ZrTi₂Si₆ (space group Cmcm), compare: mixture; PBEsol against the same mixture; E(compound) − E(competing-phase mixture) in PBEsol 14 meV per atom
Ru₃RhB₆ (space group P6̄m2), compare: mixture; PBEsol against the same mixture; E(compound) − E(competing-phase mixture) in PBEsol 35 meV per atom
TiMoB₄ (space group P6/mmm), compare: mixture; PBEsol against the same mixture; E(compound) − E(competing-phase mixture) in PBEsol 56 meV per atom
NiHg (space group Pm3̄m), compare: mixture; PBEsol against the same mixture; E(compound) − E(competing-phase mixture) in PBEsol 140 meV per atom
Hf₂Ni₃Ge₄ (space group Cmce), compare: mixture; PBEsol against the same mixture; E(compound) − E(competing-phase mixture) in PBEsol 14 meV per atom
CaBeGe (space group P4/nmm), compare: mixture; PBEsol against the same mixture; E(compound) − E(competing-phase mixture) in PBEsol 55 meV per atom
Ba₂(BO₃)(NO₃) (space group Pmmn), compare: mixture; PBEsol against the same mixture; E(compound) − E(competing-phase mixture) in PBEsol 62 meV per atom